First-principles data

DFT (r2SCAN) run on Sc3CoAg (Fmmm) finished: energy above the hull (EAH) = 76 meV per atom, cohesive energy E_c = 4.11 eV/atom, N(E_F) = 0.60 per eV per atom, bare electronic specific heat coefficient γ = 7.05 mJ/(mol K²), calculated density = 5.17 g/cm^3
DFT (r2SCAN) run on In4Rh4Y3 (Immm) finished: energy above the hull (EAH) = 98 meV per atom, cohesive energy E_c = 4.66 eV/atom, N(E_F) = 0.50 per eV per atom, bare electronic specific heat coefficient γ = 13.1 mJ/(mol K²), calculated density = 8.16 g/cm^3
r2SCAN+rVV10 run on Ag2BaSb2 (P4/nmm) finished: energy above the hull (EAH) = 6 meV per atom, cohesive energy E_c = 3.41 eV/atom, N(E_F) = 0.33 per eV per atom, bare electronic specific heat coefficient γ = 3.85 mJ/(mol K²), calculated density = 7.40 g/cm^3, formation enthalpy with spin-orbit coupling = -0.578 eV/atom
DFT (r2SCAN) run on NiAsO2 (P2/c) finished: energy above the hull (EAH) = 216 meV per atom, cohesive energy E_c = 4.24 eV/atom, N(E_F) = 0.06 per eV per atom, bare electronic specific heat coefficient γ = 0.52 mJ/(mol K²), calculated density = 6.00 g/cm^3
r2SCAN+rVV10 run on NbWTe4 (Cm) finished: energy above the hull (EAH) = 18 meV per atom, cohesive energy E_c = 4.51 eV/atom, N(E_F) = 0.38 per eV per atom, bare electronic specific heat coefficient γ = 5.40 mJ/(mol K²), calculated density = 8.34 g/cm^3, formation enthalpy with spin-orbit coupling = -0.304 eV/atom
DFT (r2SCAN) run on Bi2IrO6 (Pc) finished: energy above the hull (EAH) = 16 meV per atom, cohesive energy E_c = 4.24 eV/atom, N(E_F) = 0.07 per eV per atom, bare electronic specific heat coefficient γ = 1.62 mJ/(mol K²), calculated density = 10.04 g/cm^3, formation enthalpy with spin-orbit coupling = -0.954 eV/atom
DFT (r2SCAN) run on Co4Nb2P3 (P-62m) finished: energy above the hull (EAH) = 4 meV per atom, cohesive energy E_c = 5.40 eV/atom, N(E_F) = 0.34 per eV per atom, bare electronic specific heat coefficient γ = 7.20 mJ/(mol K²), calculated density = 7.87 g/cm^3
DFT (r2SCAN) run on NiSrZn2 (Cmcm) finished: energy above the hull (EAH) = 18 meV per atom, cohesive energy E_c = 2.58 eV/atom, N(E_F) = 0.57 per eV per atom, bare electronic specific heat coefficient γ = 5.36 mJ/(mol K²), calculated density = 5.75 g/cm^3
DFT (r2SCAN) run on Co2Ni5Rh (Pbam) finished: energy above the hull (EAH) = 12 meV per atom, cohesive energy E_c = 4.77 eV/atom, N(E_F) = 0.77 per eV per atom, bare electronic specific heat coefficient γ = 14.48 mJ/(mol K²), calculated density = 9.59 g/cm^3
r2SCAN+rVV10 run on Ba2InTeS5 (Cmc21) finished: energy above the hull (EAH) = 62 meV per atom, cohesive energy E_c = 4.11 eV/atom, N(E_F) = 0.07 per eV per atom, bare electronic specific heat coefficient γ = 1.44 mJ/(mol K²), calculated density = 4.60 g/cm^3, formation enthalpy with spin-orbit coupling = -1.327 eV/atom
DFT (r2SCAN) run on La5Ni2Sn (I4/mcm) finished: energy above the hull (EAH) = 30 meV per atom, cohesive energy E_c = 4.44 eV/atom, N(E_F) = 0.87 per eV per atom, bare electronic specific heat coefficient γ = 16.40 mJ/(mol K²), calculated density = 6.79 g/cm^3, formation enthalpy with spin-orbit coupling = -0.412 eV/atom
DFT (r2SCAN) run on AuFe2Pd (P4/mmm) finished: energy above the hull (EAH) = 51 meV per atom, cohesive energy E_c = 4.25 eV/atom, N(E_F) = 0.57 per eV per atom, bare electronic specific heat coefficient γ = 5.36 mJ/(mol K²), calculated density = 12.05 g/cm^3, formation enthalpy with spin-orbit coupling = -0.049 eV/atom